[r²SCAN] monoclinic Au3CuInPd5 (space group C2/m): cell volume V (40 atoms) = 633.6 Å³